First-principles data

tetradymite-type Bi2Te2Se by r2SCAN+rVV10 shifted to the HSE06 gap -> computed absorption onset relative to the band gap 0.41 eV, direct absorption onset at α = 10 μm⁻¹ 1.56 eV, optical absorption coefficient for vertical transitions at a wavelength of 589 nm 45 per μm, ideal PCE at 0.5 μm absorber thickness (direct transitions only) 18.2 %
Ag3HS2 in R-3m by r2SCAN shifted to the HSE06 gap -> computed absorption onset relative to the band gap 0.65 eV, direct absorption onset at α = 10 μm⁻¹ 3.30 eV, optical absorption coefficient for vertical transitions at a wavelength of 589 nm 0.00 per μm, ideal PCE at 0.5 μm absorber thickness (direct transitions only) 3.4 %
Rh2SeSBr2 in Cm, #8 by r2SCAN+rVV10 shifted to the HSE06 gap -> computed absorption onset relative to the band gap 0.27 eV, direct absorption onset at α = 10 μm⁻¹ 2.44 eV, optical absorption coefficient for vertical transitions at a wavelength of 589 nm 2.0 per μm, ideal PCE at 0.5 μm absorber thickness (direct transitions only) 20.0 %
CuCrZrS4 in Imma, #74 by r2SCAN shifted to the HSE06 gap -> computed absorption onset relative to the band gap 0.04 eV, direct absorption onset at α = 10 μm⁻¹ 1.89 eV, optical absorption coefficient for vertical transitions at a wavelength of 589 nm 14 per μm, ideal PCE at 0.5 μm absorber thickness (direct transitions only) 27.6 %
Rb4TlLa3O8 in R-3m, #166 by r2SCAN shifted to the HSE06 gap -> computed absorption onset relative to the band gap 0.38 eV, direct absorption onset at α = 10 μm⁻¹ 3.74 eV, optical absorption coefficient for vertical transitions at a wavelength of 589 nm 0.00 per μm, ideal PCE at 0.5 μm absorber thickness (direct transitions only) 6.6 %
CoMn3O8 in P63mc, #186 by r2SCAN+U shifted to the HSE06 gap -> computed absorption onset relative to the band gap 0.07 eV, direct absorption onset at α = 10 μm⁻¹ 2.80 eV, optical absorption coefficient for vertical transitions at a wavelength of 589 nm 0.00 per μm, ideal PCE at 0.5 μm absorber thickness (direct transitions only) 14.0 %
In6IBr5 in C2/m by r2SCAN+rVV10 shifted to the HSE06 gap -> computed absorption onset relative to the band gap 0.23 eV, direct absorption onset at α = 10 μm⁻¹ 2.37 eV, optical absorption coefficient for vertical transitions at a wavelength of 589 nm 5.5 per μm, ideal PCE at 0.5 μm absorber thickness (direct transitions only) 26.8 %
AgCuZrS3 in Cmcm, #63 by r2SCAN shifted to the HSE06 gap -> computed absorption onset relative to the band gap 0.05 eV, direct absorption onset at α = 10 μm⁻¹ 2.42 eV, optical absorption coefficient for vertical transitions at a wavelength of 589 nm 4.9 per μm, ideal PCE at 0.5 μm absorber thickness (direct transitions only) 31.3 %